Computed values

r2SCAN meta-GGA run on Co5FeS8 in F-43m, T = 300 K finished: Λ_median of heat-carrying phonons = 110 nm, median heat-carrier speed = 3.3 km/s, thermal-conductivity-weighted median phonon lifetime = 27 ps
r2SCAN meta-GGA run on Zn3N2 in Ia-3, at 300 K finished: Λ_median of heat-carrying phonons = 36 nm, median heat-carrier speed = 2.7 km/s, thermal-conductivity-weighted median phonon lifetime = 7.9 ps
r2SCAN+U run on Ca2CrNbO6 in P2_1/c, T = 300 K finished: Λ_median of heat-carrying phonons = 48 nm, median heat-carrier speed = 4.0 km/s, thermal-conductivity-weighted median phonon lifetime = 9.5 ps
r2SCAN+U run on BiCoRuO6 in P312, at 600 K finished: Λ_median of heat-carrying phonons = 5.3 nm, median heat-carrier speed = 2.4 km/s, thermal-conductivity-weighted median phonon lifetime = 2.7 ps
r2SCAN+U run on Sr3CoRhO6 in C2/c, T = 300 K finished: Λ_median of heat-carrying phonons = 11 nm, median heat-carrier speed = 3.0 km/s, thermal-conductivity-weighted median phonon lifetime = 3.6 ps
r2SCAN meta-GGA run on Ta4Rh5Sb5 in I-4, at 300 K finished: Λ_median of heat-carrying phonons = 130 nm, median heat-carrier speed = 2.4 km/s, thermal-conductivity-weighted median phonon lifetime = 44 ps
r2SCAN meta-GGA run on RuIn3 in P4_2/mnm, T = 600 K finished: Λ_median of heat-carrying phonons = 22 nm, median heat-carrier speed = 2.1 km/s, thermal-conductivity-weighted median phonon lifetime = 11 ps
r2SCAN meta-GGA run on Pb2TeO5 in C2/c, T = 300 K finished: Λ_median of heat-carrying phonons = 3.0 nm, median heat-carrier speed = 1.8 km/s, thermal-conductivity-weighted median phonon lifetime = 2.7 ps
r2SCAN+U run on CuCoAlO4 in P4_122, T = 300 K finished: Λ_median of heat-carrying phonons = 160 nm, median heat-carrier speed = 4.2 km/s, thermal-conductivity-weighted median phonon lifetime = 35 ps
r2SCAN+rVV10 run on Tl3Sc3PaS8 in R-3m, T = 600 K finished: Λ_median of heat-carrying phonons = 3.0 nm, median heat-carrier speed = 1.6 km/s, thermal-conductivity-weighted median phonon lifetime = 2.0 ps
r2SCAN meta-GGA run on RuAsTe in P21/c, at 600 K finished: Λ_median of heat-carrying phonons = 39 nm, median heat-carrier speed = 2.8 km/s, thermal-conductivity-weighted median phonon lifetime = 14 ps
r2SCAN meta-GGA run on Mg2ZnF6 in Pnnm, T = 300 K finished: Λ_median of heat-carrying phonons = 29 nm, median heat-carrier speed = 2.8 km/s, thermal-conductivity-weighted median phonon lifetime = 8.1 ps
r2SCAN+rVV10 run on Ga2TeSeS in Cc, T = 300 K finished: Λ_median of heat-carrying phonons = 67 nm, median heat-carrier speed = 1.8 km/s, thermal-conductivity-weighted median phonon lifetime = 33 ps
r2SCAN meta-GGA run on BiSnSbO6 in P-31c, T = 600 K finished: Λ_median of heat-carrying phonons = 9.1 nm, median heat-carrier speed = 2.4 km/s, thermal-conductivity-weighted median phonon lifetime = 4.6 ps
r2SCAN+U run on FeIn(BO3)2 in R-3, at 300 K finished: Λ_median of heat-carrying phonons = 61 nm, median heat-carrier speed = 3.8 km/s, thermal-conductivity-weighted median phonon lifetime = 13 ps
r2SCAN meta-GGA run on ZnAlAsS in R3m, at 600 K finished: Λ_median of heat-carrying phonons = 76 nm, median heat-carrier speed = 2.9 km/s, thermal-conductivity-weighted median phonon lifetime = 25 ps
r2SCAN meta-GGA run on RhSbS in Pca21, at 300 K finished: Λ_median of heat-carrying phonons = 130 nm, median heat-carrier speed = 2.9 km/s, thermal-conductivity-weighted median phonon lifetime = 38 ps
r2SCAN meta-GGA run on Nb2Ru3Ge2 in R3m, T = 600 K finished: Λ_median of heat-carrying phonons = 13 nm, median heat-carrier speed = 2.8 km/s, thermal-conductivity-weighted median phonon lifetime = 5.0 ps
r2SCAN meta-GGA run on BaCu(TeO3)2 in C2/c, T = 300 K finished: Λ_median of heat-carrying phonons = 12 nm, median heat-carrier speed = 1.8 km/s, thermal-conductivity-weighted median phonon lifetime = 6.9 ps
r2SCAN+rVV10 run on MgMn3Se4 in Pmn2_1, T = 300 K finished: Λ_median of heat-carrying phonons = 120 nm, median heat-carrier speed = 1.8 km/s, thermal-conductivity-weighted median phonon lifetime = 60 ps
r2SCAN+U run on ZnMnF4 in P2_1/c, T = 300 K finished: Λ_median of heat-carrying phonons = 11 nm, median heat-carrier speed = 2.7 km/s, thermal-conductivity-weighted median phonon lifetime = 3.7 ps
r2SCAN meta-GGA run on CuCrHfS4 in Imma, T = 600 K finished: Λ_median of heat-carrying phonons = 59 nm, median heat-carrier speed = 2.5 km/s, thermal-conductivity-weighted median phonon lifetime = 22 ps
r2SCAN+rVV10 run on GeAsP in C2, T = 300 K finished: Λ_median of heat-carrying phonons = 230 nm, median heat-carrier speed = 2.8 km/s, thermal-conductivity-weighted median phonon lifetime = 78 ps
r2SCAN meta-GGA run on M-neodymium orthotantalate, T = 300 K finished: Λ_median of heat-carrying phonons = 17 nm, median heat-carrier speed = 2.7 km/s, thermal-conductivity-weighted median phonon lifetime = 6.0 ps
r2SCAN+rVV10 run on Th3Sb4 in I-43d, at 600 K finished: Λ_median of heat-carrying phonons = 16 nm, median heat-carrier speed = 1.8 km/s, thermal-conductivity-weighted median phonon lifetime = 8.6 ps
r2SCAN meta-GGA run on CsMn(CN)3 in Fm-3m, T = 600 K finished: Λ_median of heat-carrying phonons = 3.2 nm, median heat-carrier speed = 3.8 km/s
r2SCAN+rVV10 run on potassium trichlorocadmate in Pnma, T = 300 K finished: Λ_median of heat-carrying phonons = 7.7 nm, median heat-carrier speed = 1.6 km/s, thermal-conductivity-weighted median phonon lifetime = 4.5 ps
r2SCAN meta-GGA run on MgCr2Se4 in Fd-3m, T = 600 K finished: Λ_median of heat-carrying phonons = 61 nm, median heat-carrier speed = 2.5 km/s, thermal-conductivity-weighted median phonon lifetime = 24 ps
r2SCAN meta-GGA run on alpha-zinc pyrovanadate in C2/c, T = 300 K finished: Λ_median of heat-carrying phonons = 16 nm, median heat-carrier speed = 2.5 km/s, thermal-conductivity-weighted median phonon lifetime = 5.9 ps
r2SCAN meta-GGA run on strontium hydride bromide in P4/nmm, T = 300 K finished: Λ_median of heat-carrying phonons = 9.9 nm, median heat-carrier speed = 1.9 km/s, thermal-conductivity-weighted median phonon lifetime = 5.7 ps
r2SCAN meta-GGA run on Ba2Cu2HfS5 in C2/m, at 300 K finished: Λ_median of heat-carrying phonons = 17 nm, median heat-carrier speed = 2.1 km/s, thermal-conductivity-weighted median phonon lifetime = 8.1 ps
r2SCAN meta-GGA run on dihafnium silicide in I4/mcm, T = 600 K finished: Λ_median of heat-carrying phonons = 94 nm, median heat-carrier speed = 2.3 km/s, thermal-conductivity-weighted median phonon lifetime = 44 ps